compound & space group & case & method & result \\
\hline
KBa2H2I3 & No. 139 & - & DFT-HSE06 & computed min. direct gap 3.98 eV \\
NaNbCl6 & No. 14 & 2D form, 2 layers & MACE-MPA-0+D3(BJ) (machine-learned potential) & cleavage energy E_cl 0.27 J/m^2 \\
BaHf2S4 & P2/m & - & DFT-r2SCAN & volumetric mass density 6.01 g/cm3; cohesion energy 5.72 eV/atom; density of states at the Fermi level 0.363 per eV per atom \\
2H-WS2 & - & 2D form, 2 layers & PET-OMAD-S+D3(BJ) (machine-learned potential) & cleavage energy E_cl 0.95 J/m^2 \\
Mo2SeTe3 & No. 6 & 2D form, 1 layer & PBE+D3(BJ) & cleavage energy E_cl 0.57 J/m^2 \\
Pt5Si2 & R-3m & - & DFT-r2SCAN & cell volume per atom 15.8 A^3/atom \\
Pb2GeS4 & C2/c & - & r2SCAN+rVV10 & electron band mass 0.99 m₀ \\
cubic double perovskite Sr2CoIrO6 & - & - & DFT-r2SCAN & volumetric mass density 7.20 g/cm3; energy above the lowest-energy combination of other phases 8 meV per atom; cohesion energy 5.21 eV/atom; density of states at the Fermi level 0.15 per eV per atom \\